Simulation summary

Crystal & Space group & Theory & Result \\
\hline
BiSb & R3m & PBEsol+D3(BJ) & conventional cell volume (hexagonal axes, Z = 3) 182.4 Å³; volume per atom 30.39 Å³ \\
TaTi3Si2 & #42 & r²SCAN & unit cell volume 373.2 Å³; number of formula units Z 4 \\
BaPbMnO4 & #107 & PET-OMat-S (machine-learned potential) & cell volume (Z = 2) 209.1 Å³ \\
NbWMo2Si2Ge6 & #44 & MACE-MPA-0 (machine-learned potential) & unit cell volume 365.1 Å³; number of atoms in the cell 24 \\
Ir3NiCu2 & P4mm & GGA-PBEsol & volume of the unit cell (6 atoms) 76.03 Å³ \\
Ge2ON2 & #36 & r²SCAN+rVV10 & unit cell volume 272.2 Å³; number of atoms in the cell 20 \\
IClF6 & Cm & rev-vdW-DF2 & conventional cell volume (16 atoms) 255.9 Å³ \\
Ga2NAs & #156 & PET-OMAD-S (machine-learned potential) & cell volume V 66.63 Å³; number of atoms in the cell 4 \\
GeSb2P2I2 & #160 & GGA-PBE & conventional cell volume (hexagonal axes, Z = 3) 579.3 Å³ \\
MgZnS2 & Cm & r²SCAN & volume of the conventional unit cell (16 atoms) 336.4 Å³; volume per atom 21.03 Å³ \\
Sr2SiF8 & #12 & r²SCAN & cell volume V 310.5 Å³; number of formula units Z 2 \\
CaSiO2(OH)2 & #9 & r²SCAN+rVV10 & unit cell volume (32 atoms) 308.5 Å³; volume per atom 9.640 Å³ \\
C12H8Cl2N4Ni & #43 & r²SCAN+rVV10 & unit cell volume 2447 Å³; number of formula units Z 8 \\
Na2Ba4O5 & P-1 & r²SCAN+rVV10 & volume of the conventional unit cell 211.3 Å³; number of atoms in the cell 11 \\
PdFeCoNi & #47 & GGA-PBE & volume of the unit cell 49.30 Å³; number of formula units Z 1; volume per atom 12.32 Å³ \\
Ru4Al13 & #12 & r²SCAN & volume of the conventional unit cell (34 atoms) 515.1 Å³; volume per atom 15.15 Å³ \\
CsCdSb & P63/mmc & rSCAN & unit cell volume 246.8 Å³; number of formula units Z 2 \\
Hf4ZrAl3C7 & #194 & r²SCAN & unit-cell volume 363.9 Å³; number of atoms in the cell 30 \\
NbTi3Si4 & #47 & PET-OMat-S (machine-learned potential) & volume of the conventional unit cell (8 atoms) 120.5 Å³ \\
Au3Ag & P63/mmc & EAM (force field) & unit cell volume 135.1 Å³; number of formula units Z 2; volume per atom 16.88 Å³ \\
defect pyrochlore CsW2O6 & - & GGA-PBEsol & conventional cell volume 1108 Å³; number of atoms in the cell 72 \\
MoWAu8 & #65 & EAM (force field) & unit cell volume 343.5 Å³; number of atoms in the cell 20 \\
Sc6Ta3C8 & #162 & r²SCAN & unit cell volume (17 atoms) 216.9 Å³; volume per atom 12.76 Å³ \\
RbCaSbBr6 & #149 & r²SCAN & unit cell volume (9 atoms) 355.2 Å³ \\